DFT results

r2SCAN predicts that monoclinic Hf6C5H (#12) has a cell volume V of 300.0 Å³ and a number of formula units Z of 2.

PET-OMAD-S+D3(BJ) (machine-learned potential) predicts that triclinic Cd2PbSe4Zn (#1) has a conventional cell volume (Z = 2) of 406.2 Å³.

GFN1-xTB (tight binding) gives cubic B3InN4 (#215) a cell volume of 65.61 Å³ and a number of atoms in the cell of 8.

r2SCAN predicts that tetragonal MnNi4Pt2Ru (#139) has a unit cell volume of 203.8 Å³ and a number of atoms in the cell of 16.

HSEsol gives monoclinic Ge2Se5Tl2 (#15) a cell volume V (Z = 8) of 2078 Å³.

PBEsol gives CuAu-ordered Ga2SbAs (P-4m2) a volume of the unit cell of 103.0 Å³, a number of formula units Z of 1 and a volume per atom of 25.75 Å³.

revTPSS predicts that orthorhombic CsCu2I3 (#63) has a unit cell volume of 846.0 Å³ and a number of formula units Z of 4.

r2SCAN+rVV10 gives hexagonal CaCs6Te4 (#186) a conventional cell volume (22 atoms) of 1119 Å³ and a volume per atom of 50.88 Å³.